Calculations on a fluorine-on-tellurium substitution (F$_\text{Te}$) in BiSb$_7$Te$_{12}$ in No. 12 (8j site at (0.03, 0.38, 0.35), most favorable growth conditions for the defect) with r2SCAN+rVV10 with HSE06 band edges yield a formation energy with Fermi level at valence band top (charge +1) of 1.00 eV and a formation energy with Fermi level at valence band top (charge -1) of 1.74 eV. Calculations on Zn(NH3)CO3 in Pna21 with DFT-HSE06 yield an electronic permittivity of 2.37, a refractive index of 1.54, a birefringence of 0.081, a reflectance below the gap of 0.045 and an electronic polarisability of 6.83 Å³ per formula unit. With DFT-r2SCAN, we obtain for the HoCo3Cu2 (0001) surface in P6/mmm, No. 191 (HoCu2-terminated, with 3 Co beneath) a work function of 4.27 eV. With DFT-HSE06, we obtain for a carbon-on-arsenic substitution (C$_\text{As}$) in BeSnAsP in No. 24 a transition level above valence band (0/-1) of 0.03 eV and a transition level below conduction band (0/-1) of 1.35 eV. Calculations on MgCuGa$_2$ in No. 160 with DFT-r2SCAN yield a unscreened plasma energy of free electrons of 7.00 eV, a least unscreened plasma energy over polarisations of 6.47 eV, a lowest plasmon of 13.72 eV, a plasmonic quality −ε1/ε2 at 633 nm of 0.40, a sunlight absorbed by an opaque piece of 30 % and a daylight through a 10 nm film of 17 %. Calculations on UAu$_2$ in No. 191 with DFT-r2SCAN yield a resistivity times mean free path along worst axis of 41.2 ×10⁻¹⁶ Ω m². Calculations on La$_3$SnO$_6$ in No. 148 with DFT-r2SCAN yield a density of 5.99 g/cm³, an energy above competing phases of 104 meV/atom and a cohesive energy of 6.34 eV/atom. Calculations on Ni$_2$MnSbO$_6$ in No. 1 with r2SCAN+U yield an energy of formation of -1.57 eV/atom.